When electrons in B2 TiRu (space group Pm-3m) is calculated with r2SCAN + SOC (remark: The undoped crystal's own electrons and holes change the coefficient by 10 μV/K or more up to 10²¹ per cm³ at 300 K, up to 10²¹ at 600 K and up to 10²¹ at 900 K, and the second set's often at heavier doping and lower temperature too. Those values, of which some even have their sign reversed, hang on the overlap, and on giving electrons and holes the same relaxation time. HSE06 gives these bands no gap), the 300 K Seebeck coefficient when doped to 1e+18 carriers per cubic centimeter is 3 uV/K, the 300 K Seebeck coefficient when doped to 1e+19 carriers per cubic centimeter is 3 uV/K, the 300 K Seebeck coefficient when doped to 1e+20 carriers per cubic centimeter is 3 uV/K and the 300 K Seebeck coefficient when doped to 1e+21 carriers per cubic centimeter is 3 uV/K.